DFT results

Within r2SCAN, the MoAlO₃ (001) surface (space group P2₁/m, No. 11) is found to have a surface IP of 4.44 eV.

Within r2SCAN, Pd₁₂SrB₆ (space group R-3m, No. 166) is found to have an imaginary part of the dielectric constant due to interband transitions at 3 eV of 11 and an imaginary part of the dielectric constant due to interband transitions at 5 eV of 6.2.

Al₃Cu₂NiZr₂Sc (space group Amm2, No. 38) was studied in r2SCAN, where its V_zz(Cu) equals -2.80 ×10²¹ V/m², its electric field gradient asymmetry η at the copper nucleus equals 0.84, its size of the Cu NMR quadrupolar coupling C_Q equals 14.9 MHz and its highest nuclear quadrupole resonance frequency of copper equals 8.28 MHz.

Within r²SCAN+rVV10, SbO₅As (space group P4/n, No. 85) is found to have a K_0 of 118 GPa.

Within r²SCAN+rVV10 with HSE06 band edges, a Pb₂ZrTiO₆(100) [perovskite (110)]/NiFe₂O₄(100) [spinel (110)] junction is found to have a valence band offset E_v(Pb₂ZrTiO₆) − E_v(NiFe₂O₄) of -0.516 eV.

Within r2SCAN, La2Fe2Si2N (space group C2/m) is found to have an elastic tensor component C44 of 68.3 GPa, an elastic tensor component C55 of 35.9 GPa, an elastic tensor component C66 of 59.7 GPa, an elastic tensor component C15 of -2.5 GPa, an elastic tensor component C25 of 7.6 GPa and an elastic tensor component C35 of -28.6 GPa.

Ga₂ZnSe₂S₂ (space group P1, No. 1) was studied in r2SCAN, where its elastic tensor component C45 equals -0.2 GPa, its elastic tensor component C46 equals 0.6 GPa and its elastic tensor component C56 equals 0.1 GPa.

Within r²SCAN+rVV10, TlGaSSe (space group C2/m) (-3% uniaxial strain along [100]) is found to have a lowest optical phonon frequency at Γ (imaginary shown as negative) of 30.99 cm⁻¹.